Calculated properties

Crystal  Symmetry  Functional  Cell volume [Å³]  Number of atoms in the cell  Volume per atom [Å³]
aluminum phosphate (AlPO4)  I-4  AM05  176.8  12  14.73